According to DFT (r2SCAN), MgPd2PtO6 (No. 65) has a zz component of the Mg electric-field-gradient tensor in its principal axis system of 2.16 ×10²¹ V/m², a quadrupole asymmetry parameter for magnesium of 0.33, a Mg quadrupolar coupling magnitude of 10.4 MHz and a highest Mg NQR frequency of 3.05 MHz. According to DFT (r2SCAN), Nd3Os4Ge13 (Pm-3n) has a density of states at the Fermi level with spin-orbit coupling of 0.47 per eV per atom.